Simulation summary

Compound  Symmetry  Theory  Elastic constant C44 [GPa]  Highest zone-centre vibration of the computed cell [cm⁻¹]  Energy of mixing from MgCd2HgTe4 and MgZn2HgTe4 in the I-4 structure [meV/atom]  Poisson's ratio (Hill average)  Longitudinal speed of sound in a polycrystal [km/s]  Transverse speed of sound in a polycrystal [km/s]
MgZnCdHgTe₄  I4̄  MACE-MPA-0+D3(BJ) (machine-learned potential)  20.07  249.2  1.217  0.357  3.246  1.530